First-principles data

Sr2Hf2ZrO8 [No. 12]
functional: mBJ
remark: doubtful
hole mass (harmonic mean over directions): 3.056 m_e

FePdBr4 [No. 82]
functional: r2SCAN+U+rVV10
Neel temperature: 33 K
mean field temperature: 43 K
Curie Weiss temperature: -44 K
magnon bandwidth: 5.6 meV
fastest magnon speed: 3.0 km/s